Computed values

BaGa<sub>2</sub>SiS<sub>6</sub> (P1), temperature: 50
functional: HSE06 hybrid DFT
lattice thermal conductivity along c at 50 K by the Boltzmann equation in HSE06: 4.79 W/(m K)